DFT results

At the DFT-LDA level, PbOsF6 (R-3m) (remark: doubtful: the average over energy may be far from the value at the Fermi level itself, and can even change the other way) shows a density of states within about 0.2 eV of the Fermi energy of 0.853 states/eV per atom.

According to GGA-PBEsol, TiTa2Nb5 (I4/mmm) has a density of states within about 0.2 eV of the Fermi energy of 1.547 states/eV per atom, an arithmetic mean of the Voigt and Reuss shear moduli of 46.84 GPa, a Young's modulus (Voigt–Reuss–Hill average) of 129.4 GPa, an elastic stiffness constant C11 of 255.8 GPa, an elastic stiffness constant C12 of 144.7 GPa and an elastic stiffness constant C13 of 143.2 GPa.